Simulation summary

Sc6S2OSe6 in #44 | hybrid DFT (HSE06) | unit-cell volume (Z = 2) 962.8 Å³
CaB2C2 in #58 | hybrid DFT (HSE06) | unit-cell volume 109.5 Å³ | number of formula units Z 2
Mg2O in P21/m | DFT (r2SCAN) | unit-cell volume (48 atoms) 650.4 Å³
ZnCuYLa in #216 | DFT (r2SCAN) | unit-cell volume (16 atoms) 378.7 Å³
In2AlAs2Sb in P3m1 | revPBE+D3(BJ) | unit-cell volume 168.4 Å³ | number of atoms in the cell 6 | volume per atom 28.07 Å³
ε-Cu3Sn in Pmmn | DFT (r2SCAN) | unit-cell volume 112.5 Å³ | number of formula units Z 2
TiAg2MgS4 in #82 | DFT (PBEsol) | unit-cell volume 351.2 Å³ | number of atoms in the cell 16 | volume per atom 21.95 Å³
Ba2MnSe4 in Fmmm | DFT (PBEsol) (remark: not the ground state) | unit-cell volume 749.2 Å³ | number of formula units Z 4 | volume per atom 26.76 Å³